Crystal  Symmetry  Functional  Result
Sr2ScTaO6  I4/m  HSE06  volume of the unit cell (Z = 2) 261.0 Å³; volume per atom 13.05 Å³
tetragonal CsO2  I4/mmm  HSEsol  volume of the unit cell (Z = 2) 136.7 Å³
Ag3CuSn2  Amm2  SevenNet-l3i5 (machine-learned potential)  volume of the unit cell 232.3 Å³; number of formula units Z 2
Ca3FeBSi2  C2/m  PBE  volume of the unit cell 555.8 Å³; number of formula units Z 4
Cs2P  P-1  r2SCAN+rVV10  volume of the unit cell 321.8 Å³; number of formula units Z 2
Ga2Al3N5  R3m  PBEsol  volume of the unit cell (hexagonal axes, 30 atoms) 325.3 Å³; volume per atom 10.84 Å³
Mn3FeC4  Pmm2  MACE-MPA-0 (machine-learned potential)  volume of the unit cell (8 atoms) 72.46 Å³
Ba3Hf2SnO9  P4/mmm  MACE-MPA-0 (machine-learned potential)  volume of the unit cell (15 atoms) 221.9 Å³